sodium barium neptunium fluoride (Na2BaNpF8) (I-4m2, no. 119) by r²SCAN+U => m(Np) 2.65 Bohr magnetons